formula	symmetry	case	functional	result
CsGeI<sub>3</sub>	Pmn2<sub>1</sub>, #31	-	r²SCAN+rVV10	D<sub>calc</sub> 4.63 g/cc; energy above the convex hull of competing phases -12 meV per atom; energy of cohesion 2.77 eV atom⁻¹
Sr<sub>3</sub>Ir<sub>4</sub>In<sub>4</sub>	I-43m, #217	-	r²SCAN	formation energy from the elements -0.45 eV atom⁻¹
KSnP	P6<sub>3</sub>/mmc, #194	-	PBEsol	formation energy from the elements -0.09 eV atom⁻¹
RbPbCl<sub>3</sub>	P4/mbm, #127	temperature: 800	PET-MAD, by heating in classical dynamics	T<sub>s</sub> (first symmetry-changing transition of the MD-averaged structure, universal ML potential) 75 K